Calculated properties

Q: What does rVV10 give for Ti3Se2Te4 (P-3m1) (remark: without LO-TO splitting)?
A: The highest-frequency Γ mode without LO–TO splitting is 269 cm^-1.